- In2Al3O8 (space group C2/m): r2SCAN average nearest-neighbor distance around In (CN = 4) 2.144 Å